Crystal	Method	Remark	Metal gate effective work function [eV]
Pt₃Sb on an amorphous Al₂O₃ substrate	DFT (r2SCAN)	a learned potential made the glass; this method failed a lab check: effective work function on HfO₂	4.973
crystalline AuNb on an amorphous Al₂O₃ substrate, interfacial oxygen 2 nm⁻²	DFT (r2SCAN)	a learned potential made the glass; this method failed its lab check	4.346
crystalline Hf on an amorphous HfSiO₄ substrate, interfacial oxygen 2 nm⁻²	DFT (r2SCAN)	a learned potential made the glass; this method failed its lab check	3.935
largely disordered Al on an amorphous ZrO₂ substrate, interfacial oxygen 4.5 nm⁻²	DFT (r2SCAN)	a learned potential made the glass; this method failed its lab check	3.542